- c-Si, Cl–Te defect pair (Cl$_{\mathrm{i}}$–Te$_{\mathrm{Si}}$): DFT-HSE06 (remark: Te_Si–Cl_i(+3) is lower with its parts further apart; at or just beyond a band edge in HSE06) E(3+/1+) - E$_{VBM}$ -0.08 eV, E$_{CBM}$ - E(3+/1+) 1.22 eV
- CdMnPuO$_6$ (space group P$\bar{3}$1c): r2SCAN+U Mn local moment 2.60 Bohr magnetons, Pu local moment 2.24 Bohr magnetons, O local moment -0.10 Bohr magnetons
- SeO$_2$ (space group Pmc2$_1$), uniaxial ε_[010] = +3%, ε$_⊥$ = 0: HSE06+D3 calculated direct gap E$_g$,dir 5.573 eV
- InTiGa2 (space group P4/mmm): MS-B86bl ΔE$_f$ -0.2 eV atom⁻¹
- Mg$_4$In$_2$N (space group I4$_1$/amd): DFT-r2SCAN T$_c$ assuming an effective Coulomb repulsion μ* of 0.10 0.00 K, T$_c$ assuming an effective Coulomb repulsion μ* of 0.16 0.00 K
- RbKGeBr4 (space group I4mm): r2SCAN+rVV10 shifted to the HSE06 gap refractive index at 589 nm (E ⊥ c) 2.41, n (E ∥ c, λ = 589 nm) 2.03
- CuHg2BSe4 (space group I-4): DFT-PBEsol C$_{44}$ 33.29 GPa, Poisson's ratio (Hill) 0.343, aggregate compressional wave velocity V$_P$ 3.683 km s⁻¹, polycrystalline transverse sound velocity 1.799 km s⁻¹, Debye temperature Θ$_D$ from the average sound velocity 215.0 K
- Cu9Zn2Ge (space group P4/mmm), neutral Cu vacancy (site 3 of 4), 48-atom cell, from the pure elements: r2SCAN+D3(BJ)-ATM defect formation energy 1.2 eV